K2NiMnCl6 (space group P21/c) by r²SCAN+U+rVV10 -> largest local moment 4.43 μ_B, magnetisation μ_0M 0.00 T, energy advantage of parallel spin alignment over the best alternative arrangement -76 meV per magnetic atom
TiMn2Fe4Ga6 (space group Immm) by r2SCAN meta-GGA -> largest local moment 2.89 μ_B, magnetisation μ_0M 0.84 T, absolute value of the spin polarization at E_F 5 %, energy advantage of parallel spin alignment over the best alternative arrangement 43.3 meV per magnetic atom
Cr3CN (space group Cmcm) by r2SCAN meta-GGA -> largest local moment 1.59 μ_B, magnetisation μ_0M 0.00 T, absolute value of the spin polarization at E_F 0.0 %
La2MnAlO6 (space group C2/m) by r²SCAN+U -> largest local moment 3.30 μ_B, magnetisation μ_0M 0.00 T, energy advantage of parallel spin alignment over the best alternative arrangement -4 meV per magnetic atom
PbNiPdF6 (space group P21) by r²SCAN+U -> largest local moment 1.72 μ_B, magnetisation μ_0M 0.00 T, energy advantage of parallel spin alignment over the best alternative arrangement -116.5 meV per magnetic atom
PuB4 (space group P4/mbm) by DFT (PBE) -> largest local moment 4.41 μ_B, magnetisation μ_0M 0.00 T, absolute value of the spin polarization at E_F 0.0 %, energy advantage of parallel spin alignment over the best alternative arrangement -133 meV per magnetic atom
Cs2FeBr6 (space group Fm-3m) by r²SCAN+rVV10 -> largest local moment 3.60 μ_B, magnetisation μ_0M 0.16 T, absolute value of the spin polarization at E_F 100 %, energy advantage of parallel spin alignment over the best alternative arrangement 32 meV per magnetic atom
Mn2GeAs3 (space group Cc) by r2SCAN meta-GGA -> largest local moment 4.09 μ_B, magnetisation μ_0M 0.74 T, absolute value of the spin polarization at E_F 100 %, energy advantage of parallel spin alignment over the best alternative arrangement 5 meV per magnetic atom